Computed values

| compound | symmetry | case | functional | lattice thermal conductivity (κl) along [100] [W/mK] | b-direction phonon thermal conductivity kph [W/mK] | lattice thermal conductivity κl in the c direction [W/mK] |
|---|---|---|---|---|---|---|
| orthorhombic Ge₃O₄ | Pbam, no. 55 | T = 300 K | r2SCAN | 7.1 | 4.3 | 21 |